{"compound": "C₅HF₄N", "space_group": "#62", "method": "r2SCAN+rVV10", "constant-volume heat capacity (Cv, 50 K) [J/(mol K)]": 40, "constant-volume heat capacity (Cv, 100 K) [J/(mol K)]": 65, "constant-volume heat capacity (Cv, 200 K) [J/(mol K)]": 107, "constant-volume heat capacity (Cv, 298 K) [J/(mol K)]": 140, "constant-volume heat capacity (Cv, 600 K) [J/(mol K)]": 205, "constant-volume heat capacity (Cv, 1000 K) [J/(mol K)]": 240}
{"compound": "CaRhIn", "space_group": "Pnma", "method": "DFT (r2SCAN)", "C_p(300 K) [J/(mol K)]": 74.7, "specific heat (300 K) [J/(g K)]": 0.289, "electronic part of the specific heat [J/(mol K)]": 0.9}
{"compound": "Ba4TiRe2O12", "space_group": "R-3m", "method": "r2SCAN+U", "formation energy relative to the convex hull [meV/atom]": 6, "electronic density of states at the Fermi level N(E_F) [per eV per atom]": 0.27, "bare linear specific-heat coefficient γ_b [mJ/(mol K²)]": 12.0, "volumetric mass density [g/cm³]": 7.43, "formation energy with SOC [eV/atom]": -2.806}
{"compound": "SrLi intermetallic", "space_group": "#123", "method": "DFT-PBEsol", "average linear CTE at 300 K [ppm/K]": 26.93, "Grüneisen constant γ at 300 K": 0.938, "isobaric heat capacity at 300 K [J/(mol K)]": 50.24, "standard entropy at 298.15 K [J/(mol K)]": 82.72}
{"compound": "ZrBi4", "space_group": "I-42m", "method": "r2SCAN+rVV10", "formation energy relative to the convex hull [meV/atom]": 116, "crystal binding energy relative to isolated atoms [eV/atom]": 3.35, "electronic density of states at the Fermi level N(E_F) [per eV per atom]": 0.53, "bare linear specific-heat coefficient γ_b [mJ/(mol K²)]": 6.25, "volumetric mass density [g/cm³]": 10.23, "formation energy with SOC [eV/atom]": -0.097}
{"compound": "amorphous Ge41As20Te39", "method": "r2SCAN+rVV10", "remark": "a learned potential made the glass", "vibrational entropy S_vib at 300 K [k_B per atom]": 5.16, "E_ZPE [meV/atom]": 23.8}
{"compound": "amorphous titanium-magnesium-zirconium-nitrogen (30 at.% Ti, 28 at.% Mg, 23 at.% Zr and 19 at.% N)", "method": "DFT (r2SCAN)", "remark": "a learned potential made the glass; some cells are partly ordered", "density of states N(E_F) [per eV per atom]": 0.71, "unrenormalised electronic heat capacity coefficient [×10⁻⁴ k_B/K per atom]": 2.0}
{"compound": "Zr₂TiNi₃PdAs₄", "space_group": "#6", "method": "DFT (r2SCAN)", "formation energy relative to the convex hull [meV/atom]": 43, "crystal binding energy relative to isolated atoms [eV/atom]": 4.97, "electronic density of states at the Fermi level N(E_F) [per eV per atom]": 0.15, "bare linear specific-heat coefficient γ_b [mJ/(mol K²)]": 4.0, "volumetric mass density [g/cm³]": 7.66}